First-principles data

compound	space group	case	theory	isomer shift of ⁵⁷Fe [mm/s]
MgFe2O4	R3m, #160	element: Fe	r2SCAN, calibrated	0.43